When Mg5Zn14AlO21H20F19 (P1, No. 1) is calculated with derived from HSE06, and from the study of self-trapping (r²SCAN, with the carrier's self-interaction removed), with any spin-orbit correction, the computed conduction band minimum relative to the small hole polaron level, with any spin-orbit correction to Eg is 1.85 eV.